First-principles data

- La8As3NTe4 [R-3m]: r2SCAN+rVV10 ⟨ε_2^inter⟩ (800–2500 nm) 9.0
- GdTeSe2O [P4/nmm]: PET-OMat-S (machine-learned potential) mean atomic volume 23.0 Å^3/atom
- AgCuGa2Se4 (silver copper gallium selenide) [I-4], V_Cu, in the growth that favours it most: r2SCAN with HSE06 band edges energy of defect formation with the Fermi level at the gap centre -0.22 eV
- TiPt6Sn intermetallic [P4/mmm]: HSE12s+SOC theoretical bandgap energy 0.00 eV
- Co5Ga2As [Pbam]: DFT (r2SCAN) Fermi-level density of states 0.43 per eV per atom
- K3Np2PuTe6 (potassium neptunium plutonium telluride) [C2/m]: r2SCAN+rVV10 magnetic moment 1.08 μB per atom
- Al(111) on Si3N4(10−10) (β-silicon nitride structure): r2SCAN+rVV10 (remark: this method failed its lab check) work of separation 2.43 J m-2, interfacial work of adhesion (bounded above by 2γ of the metal) 2.06 J m-2, contact angle θ 0 deg
- Ti5Ru4Zn [P4/mmm], (101) surface, 9.0 Å film: DFT-PBEsol WF 3.82 eV
- ZnBr2 [I41/acd]: r2SCAN+rVV10 density of states effective mass for electrons 0.33 m₀, N_C (300 K) 4.9e+18 cm⁻³, energy separation between the two lowest conduction bands 0.91 eV, effective mass of a hole (m*_h) 3.0 m₀, m_dh* 5.3 m₀, VB effective density of states at 300 K 3e+20 cm⁻³
- CuNi2AsO6 [R3]: r2SCAN+U shifted to the HSE06 gap theoretical onset–gap separation (E_onset − E_gap) 0.03 eV, absorption threshold for vertical transitions at α = 10 μm⁻¹ 1.38 eV, absorption coefficient at 589 nm from direct transitions 35 per μm, photovoltaic efficiency limit of a 0.5 μm film from direct optical transitions 32.6 %
- Ba2AsTaO6 [Fm-3m]: DFT (r2SCAN) orientationally averaged effective hole mass (harmonic average) 0.320 m₀, median photon energy of the optical transitions 6.644 eV
- Zn3In2Se6 (zinc indium selenide) [R3], Zn_In, site 3a at 0 0 0.5, in the growth that favours it most: r2SCAN+rVV10 with HSE06 band edges energy of defect formation with the Fermi level at the gap centre 0.28 eV
- LiNiMnO4 (lithium nickel manganese oxide) [Imma], u: 13.0, double counting: following, bands: pbesol, kelvin: 600: PBEsol+DMFT at 600 K with U = 13 eV percentage of magnetic-ion-derived states at the poorer edge of the DMFT gap E_g, reported as 0 if E_g is zero or set by a wide band 0.00 %
- La2Pt4In3Sn [P-4m2]: DFT (r2SCAN) volume-specific absorption cross-section σ_abs/V of a small sphere in H₂O (400–700 nm) 24 μm²/μm³, volume-specific absorption cross-section σ_abs/V of a small sphere in H₂O (700–1350 nm) 5.7 μm²/μm³
- GdCrSeO6 [P-31c]: r2SCAN+U shifted to the HSE06 gap ordinary index n_o at 589 nm (E ⊥ c) 2.08, real part of the refractive index for E ∥ c at 589 nm 1.98
- Cr2(TeO3)3 [P63/m], V_Te^{×}: DFT (r2SCAN) total magnetic moment change ΔM upon vacancy formation 1.17 μ_B